DFT results

Ca3WO6 in R-3, Ca interstitial (Ca(i)), at the defect's most favorable μ limit | r2SCAN with HSE06 band edges (remark: further charges may be stable) | formation energy with Fermi level in mid gap 0.64 eV
tetragonal rutile SnO2, F–F defect pair (FO–FO) | HSE06 | binding energy (positive if they attract) (F_O(+1) + F_O(+1) → F_O–F_O(+2)) -0.24 eV